First-principles data

[r²SCAN] Y3Zn2Ga7 (Cmmm): energy above hull = 63 meV/atom, cohesive energy = 3.48 eV/atom, states at Fermi level = 0.37 per eV per atom, unenhanced Sommerfeld coefficient = 10.6 mJ/(mol K²), density = 6.40 g/cm³
[r²SCAN] Cr12BP3 (No. 1): energy above hull = 94 meV/atom, cohesive energy = 3.82 eV/atom, states at Fermi level = 0.39 per eV per atom, unenhanced Sommerfeld coefficient = 14.6 mJ/(mol K²), density = 6.12 g/cm³
[r²SCAN+rVV10] Ba2Al2As3 (No. 12): energy above hull = 120 meV/atom, cohesive energy = 3.98 eV/atom, states at Fermi level = 0.25 per eV per atom, unenhanced Sommerfeld coefficient = 4.06 mJ/(mol K²), density = 4.75 g/cm³
[r²SCAN+rVV10] Hf3Te2 (No. 139): energy above hull = 0.0 meV/atom, cohesive energy = 5.72 eV/atom, states at Fermi level = 0.38 per eV per atom, unenhanced Sommerfeld coefficient = 4.45 mJ/(mol K²), density = 10.6 g/cm³, formation energy with spin-orbit coupling = -0.705 eV/atom
[r²SCAN] Ba3Sr3Zn2In (No. 189): energy above hull = 41 meV/atom, cohesive energy = 2.08 eV/atom, states at Fermi level = 0.45 per eV per atom, unenhanced Sommerfeld coefficient = 9.54 mJ/(mol K²), density = 4.13 g/cm³
[r²SCAN] Hf4Al11Si (Pmmm): energy above hull = 24 meV/atom, cohesive energy = 4.77 eV/atom, states at Fermi level = 0.31 per eV per atom, unenhanced Sommerfeld coefficient = 11.7 mJ/(mol K²), density = 6.47 g/cm³, formation energy with spin-orbit coupling = -0.413 eV/atom
[r²SCAN] LiNiU2S5 (No. 36): energy above hull = 37 meV/atom, cohesive energy = 5.05 eV/atom, states at Fermi level = 0.40 per eV per atom, unenhanced Sommerfeld coefficient = 8.46 mJ/(mol K²), density = 6.84 g/cm³, formation energy with spin-orbit coupling = -1.497 eV/atom
[r²SCAN] VNi15Al4 (P4/mmm): energy above hull = 0.0 meV/atom, cohesive energy = 4.84 eV/atom, states at Fermi level = 0.49 per eV per atom, unenhanced Sommerfeld coefficient = 23.4 mJ/(mol K²), density = 7.90 g/cm³
[r²SCAN] Hf2RhGa3 (P63/mmc): energy above hull = 47 meV/atom, cohesive energy = 5.11 eV/atom, states at Fermi level = 0.30 per eV per atom, unenhanced Sommerfeld coefficient = 4.26 mJ/(mol K²), density = 11.05 g/cm³, formation energy with spin-orbit coupling = -0.658 eV/atom
[r²SCAN] FeCo (No. 38): energy above hull = 76 meV/atom, cohesive energy = 4.84 eV/atom, states at Fermi level = 0.55 per eV per atom, unenhanced Sommerfeld coefficient = 2.58 mJ/(mol K²), density = 8.38 g/cm³ [experimental value: FeCo (wairauite, Pm-3m): density = 8.23 g/cm³ (calculated from X-ray cell)]
[r²SCAN] NbPd9Ga2 (No. 123): energy above hull = 8 meV/atom, cohesive energy = 4.58 eV/atom, states at Fermi level = 0.38 per eV per atom, unenhanced Sommerfeld coefficient = 10.6 mJ/(mol K²), density = 11.07 g/cm³
[r²SCAN] Y2Pd3AgSi4 (P-4m2): energy above hull = 66 meV/atom, cohesive energy = 4.99 eV/atom, states at Fermi level = 0.33 per eV per atom, unenhanced Sommerfeld coefficient = 7.9 mJ/(mol K²), density = 6.84 g/cm³
[r²SCAN] Fe3PdP4 (Pm): energy above hull = 107 meV/atom, cohesive energy = 4.31 eV/atom, states at Fermi level = 0.17 per eV per atom, unenhanced Sommerfeld coefficient = 3.20 mJ/(mol K²), density = 6.81 g/cm³
[r²SCAN] HfZrO (No. 156): energy above hull = 72 meV/atom, cohesive energy = 6.85 eV/atom, states at Fermi level = 0.24 per eV per atom, unenhanced Sommerfeld coefficient = 1.71 mJ/(mol K²), density = 10.08 g/cm³, formation energy with spin-orbit coupling = -1.884 eV/atom
[r²SCAN] CaCu3Al5 (No. 63): energy above hull = 75 meV/atom, cohesive energy = 3.78 eV/atom, states at Fermi level = 0.30 per eV per atom, unenhanced Sommerfeld coefficient = 6.39 mJ/(mol K²), density = 3.93 g/cm³
[r²SCAN] V2Cr4Ga3C3 (No. 15): energy above hull = 23 meV/atom, cohesive energy = 4.81 eV/atom, states at Fermi level = 0.51 per eV per atom, unenhanced Sommerfeld coefficient = 14.4 mJ/(mol K²), density = 6.69 g/cm³